Computed values

According to r2SCAN, BaAu3Ge (barium gold germanide) (space group P4/nmm, tetragonal) has a field gradient Vzz (Ge) of 4.28 ×10²¹ V/m², a field gradient's asymmetry (Ge) of 0.00, a quadrupole coupling size (Ge) of 20.3 MHz and a highest NQR line (Ge) of 3.38 MHz.
According to r2SCAN, the Pd-Cu-Ag compound Pd2Cu5Ag2 (space group C2/m, monoclinic) has an energy of formation of -0.02 eV/atom.
According to r2SCAN+D3(BJ), Ti3Te4S2 (space group P1) has a bulk modulus of 32 GPa.
According to r2SCAN, rutile hafnium(IV) oxide (space group P42/mnm, tetragonal) has a lattice constant a of 4.816 Å, a lattice constant c of 3.206 Å, a density of 9.399 g/cm³, a mean distance to the nearest neighbour of 2.078 Å, a shortest distance from O to its first shell of neighbours of 2.078 Å and a longest distance from O to its first shell of neighbours of 2.081 Å. In the lab, HfO2 (tetragonal, P42/nmc) shows a density of 10.01 g/cm³ (high-temperature phase).
At the DD-RSH-CAM level, a Cu-on-Zn antisite defect in CuZn2AlSe4 (copper zinc aluminum selenide) (space group I-42m, tetragonal) shows a transition level above valence band (+1/0) of 0.51 eV, a transition level below conduction band (+1/0) of 2.48 eV, a transition level above valence band (0/-1) of 1.40 eV and a transition level below conduction band (0/-1) of 1.59 eV.
According to r2SCAN+rVV10, Ni2CoTe3 (nickel cobalt telluride) (space group P21/m, monoclinic) has a net moment of 0.27 μB/atom.
According to r2SCAN+rVV10 shifted to the HSE06 gap, K2SiSeS2 (space group C2/m, monoclinic) has a refractive index at 589 nm (along b) of 1.92, a refractive index at 589 nm (nearly perpendicular to the ab plane) of 2.02 and a refractive index at 589 nm (at 8° from a) of 2.07.
At the r2SCAN level, the Sr-Sn compound Sr2Sn (space group Pnma, orthorhombic) (at 600 K) shows a median free path (heat carriers) of 5.6 nm, a median speed (heat carriers) of 1.6 km/s and a median lifetime (heat carriers) of 3.3 ps.
At the HSE06 level, C24H24N10O2Pd (space group P-1, triclinic) shows a theoretical least direct gap of 2.95 eV and a theoretical band gap with spin-orbit coupling of 2.92 eV.
According to r2SCAN, the Ba-Mg-In-Sn compound Ba2Mg4In3Sn (space group P-4m2, tetragonal) has an electrons per atom (filled shells, Ba 5p) of 6.0, a band centre from the Fermi level (filled shells, Ba 5p) of -13.77 eV, an electrons per atom (filled shells, In 5s) of 1.6, a band centre from the Fermi level (filled shells, In 5s) of -5.26 eV, an electrons per atom (filled shells, In 5p) of 3.3 and a band centre from the Fermi level (filled shells, In 5p) of -1.43 eV.
According to r2SCAN+rVV10 and r2SCAN, BaMg2Sb2 (barium magnesium antimonide) (space group P-3m1, trigonal) has a mean longitudinal polar phonon of 22 meV.
According to r2SCAN+rVV10, CdSnAsP (space group Cc, monoclinic) (at 600 K) has a lattice thermal conductivity (a) of 4.2 W/(m K), a lattice thermal conductivity (b) of 4.2 W/(m K) and a lattice thermal conductivity (c) of 4.5 W/(m K).